Computed values

compound; space group; case; functional; remark; result
amorphous Hf–Ge–Te–O (30 at.% Hf, 1.7 at.% Ge, 1.7 at.% Te and 66.7 at.% O); -; -; r2SCAN+rVV10; a learned potential made the glass; "electronic dielectric constant 4.46; static dielectric constant 20.1"
CaPt₂Y; P4/mmm, No. 123; -; PBEsol + spin-orbit coupling; -; "plasma energy 5.8 eV; root mean square Fermi speed 0.79 ×10⁶ m/s; states of both spins at Fermi level 0.43 per eV per atom; electron phonon coupling lambda 0.23; transport electron phonon coupling 0.25; phonon energy below which half of the transport coupling lies 7.6 meV"
h-boron nitride; -; Vac_N; DD-RSH-CAM; The perfect crystal gains by a distortion that a defect or a carrier set off in another calculation, so it is probably unstable at 0 K, and these numbers are for the undistorted form; "transition level above valence band (+1/0) 4.08 eV; transition level below conduction band (+1/0) 2.02 eV; transition level above valence band (0/-1) 5.12 eV; transition level below conduction band (0/-1) 0.97 eV"
AgBi₂O₈Te; C2/m, No. 12; -; r2SCAN; -; states at Fermi level with spin-orbit coupling 0.28 per eV per atom
BaO₅Sr₂Ti(100) surface; Immm, No. 71; BaO5Sr2Ti termination above BaO5Sr2Ti, from the bulk band edges; r2SCAN; -; surface electron affinity 0.79 eV
Cu4InP10; R3m; -; r2SCAN; -; "permittivity at 633 nm (ε1) 14; permittivity at 633 nm (ε2) 5.0"
Nb₂Se₆Sn; C2/m, No. 12; -; HSE06; -; calculated band gap 0.00 eV
Al₂O₃ glass; -; Cᵢ, averaged over sites, EF = E_VBM, μC = E(graphite) per atom; r2SCAN; "the same calculation in HSE06 failed its lab check; a learned potential made the glass"; formation energy (charge -3) 14.71 eV